La2Pd2AsP (P-6m2) by DFT-r2SCAN => mean Bader basin volume (La) 21.1 Å³, mean Bader basin volume (Pd) 21.1 Å³, mean Bader basin volume (As) 23.6 Å³, mean Bader basin volume (P) 22.8 Å³